compound & space group & theory & result \\
\hline
CaCd2 & Imma & WC & unit-cell volume (Z = 4) 300.1 Å³ \\
rocksalt tin monosulfide & Fm-3m & LDA & volume of the unit cell 183.7 Å³; number of atoms in the cell 8; volume per atom 22.96 Å³ \\
AuGa2 & Fm-3m & MS2 & unit-cell volume 224.2 Å³; number of formula units Z 4; volume per atom 18.69 Å³ \\
MnRh3Si2 & P21/m & r²SCAN & volume of the conventional unit cell (12 atoms) 163.9 Å³ \\
Li2Fe3SbO8 & Cm & HSE & unit cell volume (28 atoms) 297.9 Å³ \\
KTl3F4 & Pm & PBEsol+D3 & cell volume V 158.1 Å³; number of atoms in the cell 8 \\
4H-zinc sulfide & P63mc & SevenNet-l3i5+D3(BJ) (machine-learned potential) & unit-cell volume 156.1 Å³; number of atoms in the cell 8; volume per atom 19.51 Å³ \\
wurtzite copper(I) iodide & - & GFN1-xTB (tight binding) & cell volume V 118.9 Å³; number of formula units Z 2 \\
NSF & P1 & r²SCAN+D4 & cell volume V 266.2 Å³; number of formula units Z 5 \\
Fr2Cs2CuBr3 & Cmmm & BLYP+SOC & unit cell volume (Z = 2) 902.7 Å³ \\
Mg5STeSe3 & Cm & r²SCAN & unit cell volume 534.6 Å³; number of formula units Z 2 \\
LiAlO2 & P41212 & r²SCAN & cell volume (16 atoms) 166.4 Å³ \\